- Fm-3m GeTe(100) on Fm-3m CaSe(100), fit 2: r2SCAN+rVV10 with HSE06 band edges barrier height for holes going from the film to the substrate 1.29 eV, barrier height for electrons going from the substrate to the film -1.28 eV
- rhombohedral KErS<sub>2</sub>(0001)/cubic BaS(100) heterojunction: r2SCAN+rVV10 with HSE06 band edges (remark: 4f levels left out) barrier height for holes going from the film to the substrate 2.26 eV, barrier height for electrons going from the substrate to the film 2.39 eV
- tetragonal AlInP<sub>2</sub>(001) [zincblende (100)]/cubic YN(100) heterojunction: r2SCAN+rVV10 with HSE06 band edges barrier height for holes going from the film to the substrate 0.44 eV, barrier height for electrons going from the substrate to the film 1.56 eV
- orthorhombic ZrGeTe4(010)/orthorhombic perovskite LaCrO3(100): r2SCAN+rVV10 with HSE06 band edges barrier height for holes going from the film to the substrate 1.53 eV, barrier height for electrons going from the substrate to the film -2.24 eV
- tetragonal CaO<sub>2</sub>(001)/orthorhombic Sr<sub>3</sub>GeO(010) heterojunction: r2SCAN+rVV10 with HSE06 band edges barrier height for holes going from the film to the substrate -3.05 eV, barrier height for electrons going from the substrate to the film 1.40 eV
- cubic CaO(100)/orthorhombic P(010) heterojunction: r2SCAN+rVV10 with HSE06 band edges barrier height for holes going from the film to the substrate -0.94 eV, barrier height for electrons going from the substrate to the film 3.98 eV
- tetragonal KN<sub>3</sub>(112)/TiO<sub>2</sub>(112) [I4<sub>1</sub>/amd] heterojunction: r2SCAN+rVV10 with HSE06 band edges barrier height for holes going from the film to the substrate 0.88 eV, barrier height for electrons going from the substrate to the film 2.80 eV
- cubic Ag<sub>2</sub>O(100)/SiO<sub>2</sub>(001) [I-42d] heterojunction: r2SCAN+rVV10 with HSE06 band edges barrier height for holes going from the film to the substrate 3.27 eV, barrier height for electrons going from the substrate to the film -3.53 eV